Simulation summary

Mg3FeSi2O8 (Pmc2_1) was studied in r²SCAN+U and HSE06, where its wavenumber of the most intense infrared band equals 860 cm^-1, its intensity of the strongest infrared line equals 1479 km/mol, its total IR intensity equals 8628 km/mol and its largest ωLO among the polar modes equals 1068 cm^-1.
Within DFT-r2SCAN, CaAg2TiS4 (I-42m) is found to have a wavenumber of the most intense infrared band of 411 cm^-1, an intensity of the strongest infrared line of 1430 km/mol, a total IR intensity of 3343 km/mol and a largest ωLO among the polar modes of 450 cm^-1.
Within DFT-r2SCAN, BaZn(SeO4)2 (R-3) is found to have a wavenumber of the most intense infrared band of 853 cm^-1, an intensity of the strongest infrared line of 1945 km/mol, a total IR intensity of 5037 km/mol and a largest ωLO among the polar modes of 911 cm^-1.
Rb2(N3)I (P4/mbm) was studied in r²SCAN+rVV10 and r²SCAN, where its wavenumber of the most intense infrared band equals 2106 cm^-1, its intensity of the strongest infrared line equals 1697 km/mol, its total IR intensity equals 1989 km/mol and its largest ωLO among the polar modes equals 2129 cm^-1.
Within r²SCAN and HSE06, La2AgPtO6 (C2/m) is found to have a wavenumber of the most intense infrared band of 491 cm^-1, an intensity of the strongest infrared line of 1110 km/mol, a total IR intensity of 6709 km/mol and a largest ωLO among the polar modes of 642 cm^-1.